Computed values

Formula, Space group, Method, Result, experiment
gadolinium molybdenum oxide Gd3MoO7, #19, r²SCAN+U, crystal density 7.63 g/cm3, -
Ru3Se5F2, #8, r²SCAN+rVV10, crystal density 7.26 g/cm3; signed distance to the hull of all other phases (positive above) 61 meV per atom; cohesive energy (E_coh) 4.37 eV/atom; total DOS at the Fermi energy 0.06 per eV per atom, -
lithium cerium phosphide Li2CeP2, #164, r²SCAN+rVV10, crystal density 3.64 g/cm3; signed distance to the hull of all other phases (positive above) 14 meV per atom; cohesive energy (E_coh) 4.06 eV/atom, "density = 3.45 g/cm³ (hexagonal, X-ray density, X-ray diffraction)"
Ba2PF, #12, DFT-r2SCAN, crystal density 4.55 g/cm3; signed distance to the hull of all other phases (positive above) 11 meV per atom; cohesive energy (E_coh) 4.42 eV/atom, -